Calculated properties

- CrNi2Rh5 (I4/mmm): DFT-r2SCAN μ_Cr -2.69 μ_B, μ_Ni 0.90 μ_B